Computed values

* monoclinic La2CoIrO6 [P21/c, no. 14]: r²SCAN calculated E_g (insulating spin channel) 2.62 eV
* MgHg3Te4 [P-43m], interstitial Te: HSE06 (0/2+) thermodynamic transition level above the valence band edge 0.33 eV, (0/2+) thermodynamic transition level below the conduction band edge 0.44 eV
* TbRuAsO [P4/nmm]: r2SCAN with spin–orbit coupling (remark: The undoped crystal's own electrons and holes change the coefficient by 10 μV/K or more up to 10²¹ per cm³ at 300 K, up to 10²¹ at 600 K and up to 10²¹ at 900 K, and the second set's often at heavier doping and lower temperature too. Those values hang on the overlap, and on giving electrons and holes the same relaxation time. r2SCAN can close a real gap. In the DFT code and without spin-orbit coupling, HSE06 gives these bands no gap) intrinsic carrier density at 300 K 2.2e+21 per cm³, intrinsic carrier density at 600 K 2.3e+21 per cm³, intrinsic carrier density at 900 K 2.3e+21 per cm³
* InGa3PAs3 [Pmm2]: HSE06 formation energy -0.42 eV atom⁻¹
* tetragonal InTaO4 [I41md, no. 109]: r²SCAN upper limit of the energy barrier to polarisation reversal 243 meV atom⁻¹, upper bound on the polar well depth 184 meV atom⁻¹, upper bound on the ideal switching field 70.4 MV/cm, E_nonpolar − E_polar 184 meV atom⁻¹
* monoclinic Sc2HfZr3N6 [C2/m, no. 12]: r²SCAN C44 188 GPa, C55 187 GPa, C66 175 GPa, C15 -21.3 GPa, C25 20.9 GPa, C35 -0.6 GPa
* orthorhombic Fe3Ni [Immm, no. 71]: r²SCAN magnetic polarization J 2.32 T, spin polarization ratio at the Fermi level -66 %
* tetragonal MgIn [I41/a, no. 88], (100) facet: r²SCAN workfunction 3.90 eV
* cubic Li2AuGa [F-43m, no. 216]: r²SCAN d_NN(Li–Au) 2.67 angstrom, d_NN(Li–Ga) 2.67 angstrom, shortest Li–Li bond length 2.67 angstrom
* amorphous Sn0.47Ga0.25Zn0.23In0.05O1.62: r2SCAN+rVV10 (remark: a learned potential made the glass) mass density 6.163 g/cm³, Young's modulus (Y) 121.604 GPa, ⟨CN_cation⟩ 5.228, average bond length 2.018 angstrom, E_form -1.786 eV atom⁻¹
* tetragonal HfRuPdGa [I-4m2, no. 119], neutral hydrogen in an interstitial position, 32-atom supercell, elemental reference states: HSE06 (remark: doubtful: it includes the strain energy of another functional's geometry) E_f 0.33 eV
* hexagonal Ba5O(PO4)3 [P63/m, no. 176]: HSE06 calculated E_g (direct) 3.17 eV
* tetragonal Rb2NaInBr6 [I4/m, no. 87]: HSE06 calculated E_g (direct) 3.51 eV, calculated SOC-corrected band gap 3.39 eV, calculated smallest same-k valence-to-conduction gap with SOC 3.39 eV
* monoclinic Sn3Ge5S8 [Cm, no. 8]: PBEsol ρ 4.860 g/cm³, mean distance to the closest neighbouring atom 2.612 angstrom, unit-cell parameter a 6.800 angstrom, unit cell dimension b 3.859 angstrom, unit-cell parameter c 25.49 angstrom, β angle of the conventional unit cell 94.52 deg
* triclinic SrCeAg2Br8 [P-1, no. 2]: r2SCAN+rVV10 average Bader charge of Ag 0.50 e, average Bader charge of Sr 1.60 e, average Bader charge of Ce 2.04 e, average Bader charge of Br -0.58 e
* hexagonal Ti2Sn [P-62m, no. 189]: HSE06 density of states N(E) averaged over approximately E_F ± 0.2 eV 0.849 states/eV per atom
* rhombohedral B3AlPSb3 [R3m, no. 160]: PBEsol lowest zone-centre optic mode frequency (negative when imaginary) 42.65 cm-1
* cubic Sr(NO3)2 [Pa-3, no. 205], sulfur atom occupying an oxygen lattice site: HSE06 (0/2+) thermodynamic transition level above the valence band edge 1.11 eV, (0/2+) thermodynamic transition level below the conduction band edge 4.77 eV
* triclinic C10H14ClMnN5O5 [P-1, no. 2]: r2SCAN+rVV10 N 2p orbital occupancy per atom 2.8, normalized first moment of the occupied N 2p projected density of states about the VBM -6.03 eV, H 1s orbital occupancy per atom 0.5, normalized first moment of the occupied H 1s projected density of states about the VBM -7.56 eV, Cl 3p orbital occupancy per atom 5.7, normalized first moment of the occupied Cl 3p projected density of states about the VBM -2.60 eV
* triclinic AgMnBr5 [P1, no. 1]: HSE06 calculated E_g (direct) 0.93 eV
* Cu2CdGeS4 (110) deposited on AgAlSe2 (103): r2SCAN+rVV10 work per unit area to separate the interface into two free surfaces 0.38 J/m2, d_min (film–substrate) 2.36 angstrom, interfacial dipole -0.59 eV
* GaAs (100) deposited on ZnSe (100), fit 2: r2SCAN+rVV10 work per unit area to separate the interface into two free surfaces 2.50 J/m2, d_min (film–substrate) 2.39 angstrom, interfacial dipole -0.640 eV
* triclinic Ac2MnIrO8 [P-1, no. 2]: r2SCAN+U zz component of the Mn electric-field-gradient tensor in its principal axis system 4.17 ×10²¹ V/m², Mn quadrupolar asymmetry parameter η_Q 0.89, Mn NQCC (absolute value) 33.3 MHz, highest pure quadrupole resonance frequency of manganese 8.97 MHz, zz component of the Ac electric-field-gradient tensor in its principal axis system -24.9 ×10²¹ V/m², Ac quadrupolar asymmetry parameter η_Q 0.57
* orthorhombic Ba2SrO3 [Immm, no. 71], -3% strain applied along the [010] axis: r²SCAN longest Ba–neighbour distance in the first coordination sphere 2.865 angstrom, mean transverse strain ε_trans 0.827 %
* orthorhombic Sn7GeO16 [Immm, no. 71]: r²SCAN ε(0) 11.9
* tetragonal LaTi2Rh2 [I4/mmm, no. 139]: r²SCAN average volume of lanthanum atoms by Bader partitioning 22.7 Å^3, average volume of titanium atoms by Bader partitioning 11.6 Å^3, average volume of rhodium atoms by Bader partitioning 26.9 Å^3
* orthorhombic CsSc(SeO3)2 [Pnma, no. 62]: B3LYP (remark: it relaxed far from the starting structure) formation energy -1.85 eV atom⁻¹
* orthorhombic B4PAs2Sb [Pmm2, no. 25], under biaxial strain of +1% in the (100) plane, other dimensions fixed: ωB97X calculated energy band gap 5.91 eV
* TaSb2 (20-1) deposited on CaGa2As2 (10-14): r2SCAN+rVV10 d_min (film–substrate) 2.71 angstrom, interfacial dipole 1.04 eV
* trigonal CuScSe2 [P3m1, no. 156]: r²SCAN average electron effective mass 0.85 m0
* amorphous WO3, P on W's site, mean over sites: HSE06 (remark: this method missed its lab check; a learned potential made the glass; only 2 of 6 sites gave a value) E_t − E_V, vertical transition -1 → 0 0.10 eV, vertical CTL (-1 → 0) depth from the CBM 3.62 eV
* monoclinic ZrO2 [P21/c], Y on Zr's site: HSE06 (1-/0) thermodynamic transition level above the valence band edge 0.48 eV, (1-/0) thermodynamic transition level below the conduction band edge 4.73 eV